Computed values

α-ZrNI (space group Pmmn) by PBE+D3(BJ) → unit cell volume 143.4 Å³, number of atoms in the cell 6
rhombohedral Zn$_{7}$Se$_{6}$Te (space group R3m) by Stillinger-Weber (force field) → unit cell volume (hexagonal axes) 995.4 Å³, number of formula units Z 3, volume per atom 23.70 Å³